Simulation summary

rhombohedral Co₃PdSi₄ (space group #146) by PBE -> cell volume (hexagonal axes) 281.1 Å³, number of formula units Z 3
monoclinic Co₂GeSi (space group #4) by SevenNet-l3i5 (machine-learned potential) -> cell volume 93.49 Å³, number of formula units Z 2
triclinic Ca₂SiGe₃O₁₀ (space group #2) by r2SCAN+rVV10 -> cell volume 173.2 Å³, number of atoms in the cell 16, volume per atom 10.83 Å³
cubic TaW (space group #221) by PET-OMat-S (machine-learned potential) -> cell volume (Z = 1) 34.16 Å³